[EAM (force field)] monoclinic PtPd2Au (C2/m): bulk modulus = 203 GPa
[r2SCAN+U+rVV10 shifted to the HSE06 gap] monoclinic NaTlFe2Br8 (C2/m): refractive index at long wavelengths = 1.93, electronic permittivity = 3.74, refractive index at 589 nm = 2.07, birefringence at long wavelengths = 0.075, birefringence at 589 nm = 0.090, Abbe number = 6.8
[HSE06 hybrid DFT] trigonal Rb3ScTa2O8 (P-3m1): calculated least direct gap = 6.02 eV, calculated band gap with spin-orbit coupling = 5.85 eV, calculated least direct gap with spin-orbit coupling = 5.95 eV
[PET-OMat-S (machine-learned potential)] triclinic CaLaMg4Cu4 (P-1): volume = 22 Å³/atom
[r2SCAN shifted to the HSE06 gap] FrPuO4 (P4/mmm): calculated onset above band gap = 0.42 eV, onset of direct absorption at 10 per μm = 2.77 eV, direct absorption at 589 nm = 0.00 per μm, efficiency of an ideal solar cell 0.5 μm thick by direct absorption = 8.7 %
[HSE06 hybrid DFT] monoclinic CaAgScS3 (P21/m), substitutional N on the S site (N_S), reduced coordinates (0.57, 0.25, 0.37), position 2e: transition level above valence band (0/-1) = 0.02 eV, transition level below conduction band (0/-1) = 1.54 eV
[r2SCAN meta-GGA] Mg3SeS2 (Immm), (103) surface, ending in Mg3SeS2 over Mg3SeS2: empty surface states below conduction bottom = 0.19 eV, tensile surface stress averaged over directions = 1.6 N/m
[r2SCAN with HSE06 band edges] La(CN2)Cl (P21/m), S on Cl's site: transition level above valence band (+1/0) = 0.55 eV, transition level below conduction band (+1/0) = 4.11 eV, transition level above valence band (0/-1) = 1.04 eV, transition level below conduction band (0/-1) = 3.62 eV
[r2SCAN meta-GGA] Sr2PtAgZn6 (C2/m): unscreened plasma energy of free electrons = 4.09 eV, least unscreened plasma energy over polarisations = 3.34 eV, lowest plasmon = 10.39 eV, plasmonic quality −ε1/ε2 at 633 nm = 0.84, sunlight absorbed by an opaque piece = 29 %, daylight through a 10 nm film = 34 %
[r2SCAN+rVV10] trigonal TlPbSbBr6 (P-31c): electrons per atom (filled shells, Sb 5s) = 2.0, band centre from the valence band top (filled shells, Sb 5s) = -7.93 eV, electrons per atom (filled shells, Sb 5p) = 2.1, electrons per atom (filled shells, Br 4p) = 5.4, band centre from the valence band top (filled shells, Br 4p) = -2.32 eV
[r2SCAN+rVV10] rhombohedral Cs4KCuSb2 (R-3m): calculated band gap = 1.1 eV
[r2SCAN meta-GGA] tetragonal LaPd2SbP(0 0 1) surface (P4/nmm), terminated by a half-occupied layer of Pd, with Sb beneath: outer atoms move out from slab middle (Pd) = -0.56 Å
[DD-PBE0] Cd2SrS3 (Immm): calculated smallest direct gap = 2.268 eV
[PBEsol+DMFT at 600 K with a fixed double counting] CaNiN (P42/mmc), double counting: fixed, bands: pbesol, kelvin: 600: magnetic ions' share of the states at the poorer edge of the gap by DMFT, taken as 0 if there is no gap or a wide band sets it = 0.00 %
[r2SCAN meta-GGA] LaRuGa4 (Pmma): electrons per atom (filled shells, La 5d) = 2.2, band centre from the Fermi level (filled shells, La 5d) = -2.46 eV, electrons per atom (filled shells, La 4f) = 0.2, band centre from the Fermi level (filled shells, La 4f) = -1.32 eV, electrons per atom (filled shells, Ru 4d) = 7.5, band centre from the Fermi level (filled shells, Ru 4d) = -2.34 eV
[HSE06 with spin-orbit coupling where it matters, at 300 K] orthorhombic CuSe3Br (Pmna): density-of-states mass of the holes in HSE06 = 1.15 mₑ
[r2SCAN+rVV10] monoclinic KSnI2Br (P21/m): band centre from the valence band top (filled shells, I 5p) = -2.03 eV, electrons per atom (filled shells, Br 4p) = 5.5, band centre from the valence band top (filled shells, Br 4p) = -2.27 eV
[r2SCAN shifted to the HSE06 gap] monoclinic Ba(BrO3)2 (C2/c): refractive index at long wavelengths = 1.75, electronic permittivity = 3.05, refractive index at 589 nm = 1.78, birefringence at long wavelengths = 0.123, birefringence at 589 nm = 0.130, Abbe number = 39
[r2SCAN+D3(BJ)-ATM] monoclinic Y6Ge3Se2S (C2/m), under biaxial strain of +1.5% in the (001) plane: density of states within about 0.4 eV of the Fermi level = 0.202 states/eV per atom, energy relative to the unstrained cell = 4.658 meV/atom, mean in-plane stress, positive in tension = 2.027 GPa
[DFT-LDA] InGa6P2As5 (Cm), neutral As-on-Ga antisite (site 1 of 6), 28-atom cell, from the pure elements (remark: doubtful: it includes the strain energy of another functional's geometry): formation energy = 2.1 eV
[r2SCAN+rVV10] triclinic Tl2TcBrCl6 (P1): sizes of spin moments (with spin-orbit coupling, Tc) = 1.87 μB, sizes of spin moments (with spin-orbit coupling, Br) = 0.19 μB, net spin moment (with spin-orbit coupling) = 2.00 μB per formula unit
[r2SCAN meta-GGA] cubic Ti3Ru (Pm-3n): volume = 16 Å³/atom
[r2SCAN meta-GGA] orthorhombic SrPd6Ag6 (Immm): volume = 18 Å³/atom
[r2SCAN meta-GGA] trigonal CaZn2As2 (P-3m1): formation energy = -0.8 eV/atom